DFT results

Si$_2$GeC (space group P$\bar{4}$m2, no. 115) was studied in PET-OMAD-S (machine-learned potential), where its volume of the unit cell (4 atoms) equals 59.90 Å³.
CuAgSn$_2$N$_2$O$_2$ (space group Pm, no. 6) was studied in MACE-MPA-0 (machine-learned potential), where its unit cell volume (8 atoms) equals 144.2 Å³.
Zn$_4$Hg$_2$Se$_4$TeS (space group Cm, no. 8) was studied in Stillinger-Weber (force field), where its unit cell volume equals 594.7 Å³ and its number of atoms in the cell equals 24.
Within r2SCAN, Ba4PtP (space group P2/m) is found to have a unit cell volume of 291.6 Å³, a number of atoms in the cell of 6 and a volume per atom of 48.60 Å³.
Within r2SCAN+rVV10, LiCaCo(OH)$_6$ (space group P1, no. 1) is found to have a volume of the unit cell of 117.6 Å³ and a number of formula units Z of 1.
TaCoAl2 (space group P4/mmm) was studied in PBEsol, where its volume of the conventional unit cell (4 atoms) equals 56.25 Å³ and its volume per atom equals 14.06 Å³.
2H delafossite copper(I) gallium oxide was studied in PBEsol, where its unit cell volume equals 87.53 Å³ and its number of formula units Z equals 2.
hexagonal close-packed elemental rhodium was studied in MEAM (force field), where its unit cell volume equals 27.46 Å³ and its number of atoms in the cell equals 2.
Within r2SCAN+rVV10, BaMn2As2 (space group I4/mmm) is found to have a unit cell volume of 229.2 Å³, a number of formula units Z of 2 and a volume per atom of 22.92 Å³.
YPt2Al3 (space group P6/mmm) was studied in r2SCAN, where its volume of the unit cell equals 104.6 Å³ and its number of atoms in the cell equals 6.
Within r2SCAN, Zr2Te (space group C2/m) is found to have a unit cell volume of 280.4 Å³ and a number of formula units Z of 4.
Within r2SCAN, ZnSc$_2$S$_4$ (space group Pnma, no. 62) is found to have a cell volume V of 579.9 Å³ and a number of formula units Z of 4.
Within r2SCAN+rVV10, 3R-NbSe2 (space group R3m) is found to have a cell volume (hexagonal axes, 9 atoms) of 203.0 Å³.
Sc$_2$BiO$_2$ (space group I4/mmm, no. 139) was studied in r2SCAN, where its unit cell volume equals 171.1 Å³ and its number of formula units Z equals 2.
Ag4SnSiS2Te4 (space group Cm) was studied in HSE06, where its cell volume (24 atoms) equals 689.0 Å³.
ordered In$_{0.25}$Ga$_{0.75}$Sb (space group R3m, no. 160) was studied in PBEsol, where its volume of the conventional unit cell (hexagonal axes) equals 720.9 Å³ and its number of atoms in the cell equals 24.
Within HSE06, VTiCN (space group R3m, no. 160) is found to have a unit cell volume (hexagonal axes) of 108.6 Å³ and a number of atoms in the cell of 12.
SrAl2HfO6 (space group R3) was studied in r2SCAN, where its unit-cell volume (hexagonal axes, 30 atoms) equals 316.4 Å³.
Within r2SCAN, MgPtAl$_2$ (space group Fm$\bar{3}$m, no. 225) is found to have a unit cell volume (16 atoms) of 242.6 Å³.
Within HSE06, ilmenite NiTiO3 (space group R-3) (remark: not the ground state) is found to have a unit-cell volume (hexagonal axes, Z = 6) of 301.2 Å³ and a volume per atom of 10.04 Å³.
Within r2SCAN, ScInN$_2$ (space group R$\bar{3}$m, no. 166) is found to have a cell volume (hexagonal axes) of 289.6 Å³ and a number of formula units Z of 6.
Within MS0, MgCdSeTe (space group R3m, no. 160) is found to have a cell volume (hexagonal axes) of 368.0 Å³ and a number of formula units Z of 3.
BaCa7Zn4S12 (space group Pm) was studied in PBE, where its unit cell volume (24 atoms) equals 535.2 Å³.
Cs3HF2 (space group Immm) was studied in LDA, where its cell volume V (Z = 2) equals 306.1 Å³ and its volume per atom equals 25.51 Å³.